Calculated properties

crystal & symmetry & theory & solar absorptance α$_{s}$ (opaque) [%] & fraction of daylight transmitted by a 10-nm-thick film [%] & width of the energy range where the principal components of Re ε differ in sign [eV] & interband ε$_{2}$ averaged over 800–2500 nm \\
\hline
neodymium palladium scandium telluride (NdPdScTe$_{3}$) & P2$_{1}$/m & r²SCAN+rVV10 & 60 & 28 & 0.00 & 4.9 \\
strontium aluminum silicide (SrAl$_{2}$Si$_{2}$) & P$\bar{3}$m1 & r²SCAN & 58 & 30 & 0.00 & 2.3 \\
Bi8Se3 & R-3m & r²SCAN+rVV10 & 42 & 11 & 0.00 & 29 \\
intermetallic Ca$_{4}$SnBi$_{2}$ & C2/m & r²SCAN+rVV10 & 53 & 35 & 1.15 & 25 \\
SnCdSbAs & R3m & r²SCAN+rVV10 & 60 & 40 & 0.00 & 5.8 \\
SmAsS & Pnma & r²SCAN & 57 & 34 & 0.00 & 16 \\